{"formula": "Ba6Y2Co4O15", "sg": "P2/c", "xc": "r2SCAN+U", "electron DOS mass m_de [mₑ]": 12, "CB effective density of states at 300 K [cm^-3]": 1e+21, "spacing of the two lowest conduction bands in the spin channel of the CBM [eV]": 0.00, "hole DOS mass m_dh [mₑ]": 18, "valence-band effective DOS at 300 K [cm^-3]": 1.9e+21, "ΔE to next VB (same spin) [eV]": 0.00}
{"formula": "RbCsHBr₃", "sg": "Cmcm", "xc": "r2SCAN+rVV10", "electron DOS mass m_de [mₑ]": 0.41, "CB effective density of states at 300 K [cm^-3]": 6.7e+18, "energy difference between the first and second conduction bands [eV]": 0.83, "hole effective mass m_p* [mₑ]": 4.4, "hole DOS mass m_dh [mₑ]": 7.8, "valence-band effective DOS at 300 K [cm^-3]": 5.5e+20}